- NiRu3Y4 (space group I4/mmm): r2SCAN meta-GGA (remark: metallic, and in good metals electrons carry most of the heat) bulk/shear modulus ratio 2.23, longitudinal wave velocity 4.77 km s⁻¹, shear-wave speed cs 2.53 km s⁻¹, average acoustic velocity 2.83 km s⁻¹, ΘD 313 K, amorphous limit of the lattice thermal conductivity 0.76 W/m-K
- Sc5ZrRh4 (space group P4/mmm): r2SCAN meta-GGA (remark: metallic, and in good metals electrons carry most of the heat) bulk/shear modulus ratio 2.39, longitudinal wave velocity 5.26 km s⁻¹, shear-wave speed cs 2.73 km s⁻¹, average acoustic velocity 3.05 km s⁻¹, ΘD 347 K, amorphous limit of the lattice thermal conductivity 0.87 W/m-K
- Rb2BaPt2(CN)8 (space group P4/mmm): r2SCAN meta-GGA bulk/shear modulus ratio 2.79, longitudinal wave velocity 3.12 km s⁻¹, shear-wave speed cs 1.53 km s⁻¹, average acoustic velocity 1.72 km s⁻¹, ΘD 188 K, amorphous limit of the lattice thermal conductivity 0.46 W/m-K
- cubic O3SrV (space group Pm-3m): r2SCAN+U bulk/shear modulus ratio 1.90, longitudinal wave velocity 7.77 km s⁻¹, shear-wave speed cs 4.32 km s⁻¹, average acoustic velocity 4.81 km s⁻¹, ΘD 637 K, amorphous limit of the lattice thermal conductivity 1.8 W/m-K
- As4MnS7 (space group C2/m): r2SCAN+rVV10 bulk/shear modulus ratio 1.54, longitudinal wave velocity 4.17 km s⁻¹, shear-wave speed cs 2.46 km s⁻¹, average acoustic velocity 2.72 km s⁻¹, ΘD 294 K, amorphous limit of the lattice thermal conductivity 0.67 W/m-K
- Ba5O2P2 (space group Ima2): r2SCAN+rVV10 bulk/shear modulus ratio 2.56, longitudinal wave velocity 3.81 km s⁻¹, shear-wave speed cs 1.93 km s⁻¹, average acoustic velocity 2.16 km s⁻¹, ΘD 206 K, amorphous limit of the lattice thermal conductivity 0.43 W/m-K
- BaO2Rb2 (space group P2_1/c): r2SCAN+rVV10 bulk/shear modulus ratio 2.57, longitudinal wave velocity 2.93 km s⁻¹, shear-wave speed cs 1.48 km s⁻¹, average acoustic velocity 1.66 km s⁻¹, ΘD 169 K, amorphous limit of the lattice thermal conductivity 0.38 W/m-K
- B6RhSc2 (space group Pbam): r2SCAN meta-GGA (remark: metallic, and in good metals electrons carry most of the heat) bulk/shear modulus ratio 1.22, longitudinal wave velocity 9.65 km s⁻¹, shear-wave speed cs 6.04 km s⁻¹, average acoustic velocity 6.65 km s⁻¹, ΘD 934 K, amorphous limit of the lattice thermal conductivity 2.7 W/m-K
- monoclinic copper(II) fluoride: r2SCAN meta-GGA bulk/shear modulus ratio 2.75, longitudinal wave velocity 5.05 km s⁻¹, shear-wave speed cs 2.50 km s⁻¹, average acoustic velocity 2.81 km s⁻¹, ΘD 370 K, amorphous limit of the lattice thermal conductivity 1.1 W/m-K
- C2GeTa3 (space group P6_3/mmc): r2SCAN meta-GGA (remark: metallic, and in good metals electrons carry most of the heat) bulk/shear modulus ratio 2.21, longitudinal wave velocity 5.46 km s⁻¹, shear-wave speed cs 2.90 km s⁻¹, average acoustic velocity 3.24 km s⁻¹, ΘD 409 K, amorphous limit of the lattice thermal conductivity 1.1 W/m-K
- O4SnZr (space group C2/c): r2SCAN meta-GGA bulk/shear modulus ratio 2.28, longitudinal wave velocity 6.97 km s⁻¹, shear-wave speed cs 3.67 km s⁻¹, average acoustic velocity 4.10 km s⁻¹, ΘD 541 K, amorphous limit of the lattice thermal conductivity 1.6 W/m-K
- In4La3Ni2 (space group C2/m): r2SCAN meta-GGA (remark: metallic, and in good metals electrons carry most of the heat) bulk/shear modulus ratio 2.33, longitudinal wave velocity 3.74 km s⁻¹, shear-wave speed cs 1.95 km s⁻¹, average acoustic velocity 2.18 km s⁻¹, ΘD 222 K, amorphous limit of the lattice thermal conductivity 0.49 W/m-K